Simulation summary

Formula, Symmetry, lab value, Method, Remark, Result
monoclinic BaBi2O2S3Sr, "Cm, no. 8", -, DFT (PBEsol), -, polycrystalline transverse sound velocity 1.984 km/s; Debye temperature Θ_D from the average sound velocity 231.1 K
orthorhombic Al4As3GaP2, "Imm2, no. 44", -, DFT (PBEsol), -, polycrystalline transverse sound velocity 3.478 km/s; Debye temperature Θ_D from the average sound velocity 412.4 K; harmonic average of the effective mass of holes over crystal directions 0.263 m0
monoclinic AgGaMgSe3, "Cm, no. 8", -, r2SCAN meta-GGA, -, polycrystalline transverse sound velocity 1.840 km/s; Debye temperature Θ_D from the average sound velocity 210.0 K
MgCdZnTe3, Cm, -, DFT (PBEsol), -, polycrystalline transverse sound velocity 1.738 km/s; Debye temperature Θ_D from the average sound velocity 183.5 K
orthorhombic PSbSr2Zn, "Ima2, no. 46", -, MACE-MPA-0 (machine-learned potential), -, polycrystalline transverse sound velocity 2.055 km/s; Debye temperature Θ_D from the average sound velocity 222.2 K
triclinic Ba4Ge3O12Si, "P1, no. 1", -, HSE06 hybrid DFT, -, polycrystalline transverse sound velocity 2.385 km/s; Debye temperature Θ_D from the average sound velocity 307.9 K
rhombohedral Al2Ga3InN6, "R3, no. 146", -, DFT (PBEsol), -, polycrystalline transverse sound velocity 4.250 km/s; Debye temperature Θ_D from the average sound velocity 621.0 K
tetragonal Br5Cs2Ni, "P4/mmm, no. 123", -, DFT (PBEsol), -, polycrystalline transverse sound velocity 1.373 km/s; Debye temperature Θ_D from the average sound velocity 138.2 K
tetragonal Al3GaIn2P6, "P-4m2, no. 115", -, DFT (PBEsol), -, polycrystalline transverse sound velocity 3.389 km/s; Debye temperature Θ_D from the average sound velocity 401.7 K
orthorhombic Si2TiZr, "Amm2, no. 38", -, HSE06 hybrid DFT, -, polycrystalline transverse sound velocity 4.397 km/s; Debye temperature Θ_D from the average sound velocity 574.9 K
orthorhombic NbV, "Cmmm, no. 65", "Nb0.5V0.5 (alloy, Im-3m): Debye temperature = 305 K (calorimetric)", DFT (PBEsol), doubtful, polycrystalline transverse sound velocity 1.921 km/s; Debye temperature Θ_D from the average sound velocity 261.6 K
cubic Cl6CsHfRb, "F-43m, no. 216", -, DFT (PBEsol), -, polycrystalline transverse sound velocity 1.289 km/s; Debye temperature Θ_D from the average sound velocity 137.8 K